Ba2CrNbSO5 (I4mm) / LDA (remark: not the ground state) / net magnetic moment: 3.0 μB/formula unit
W6CoCu (Pm-3) / MS2 (remark: another spin order may be lower) / net magnetic moment: 1.99 μB/formula unit
Nb<sub>4</sub>Ru (C2/m) / r²SCAN / net magnetic moment: 0.00 μB/formula unit
Sc<sub>3</sub>Ti<sub>2</sub>Ir<sub>3</sub> (P6<sub>3</sub>/mcm) / r²SCAN / net magnetic moment: 0.69 μB/formula unit
Sr<sub>3</sub>Fe<sub>2</sub>O<sub>5</sub> (Immm) / r²SCAN+U / net magnetic moment: 0.00 μB/formula unit
MnFeGe (P4/nmm) / r²SCAN / net magnetic moment: 5.50 μB/formula unit
TaMo2B3 (Cmcm) / GGA-PBE / net magnetic moment: 0.00 μB/formula unit
LiCu<sub>2</sub>CrO<sub>3</sub> (P4<sub>2</sub>/mnm) / PBE+U (remark: another spin order may be lower) / net magnetic moment: 3.00 μB/formula unit